formula  symmetry  functional  most intense Raman peak [cm⁻¹]  area fraction of the most intense Raman line in per cent  Raman efficiency (strongest line) [×10⁻⁹ per cm per sr]  Raman scattering efficiency dS/dΩ summed over all modes [×10⁻⁹ per cm per sr]  isotropic average of the electronic dielectric tensor
C₄H₆O₇Sr  P2₁, No. 4  r²SCAN+rVV10 and r²SCAN  53  15  50  340  2.47
LaCuMgSe₃  P2₁/m, No. 11  DFT (r2SCAN)  101  15  340  2300  7.51